Simulation summary

With r2SCAN meta-GGA, we obtain for Ni3MnSe4 [P-43m] a shear modulus of 20.6 GPa, a Young's modulus of 52.8 GPa, a Poisson ratio of 0.28, a density of 5.86 g/cm³, a hydrostatic bulk modulus of 40.0 GPa and a universal anisotropy index of 0.02.